1. HfTaSe (P4/nmm), sheet, 1 layer: rVV10 energy of cleavage 0.60 J m-2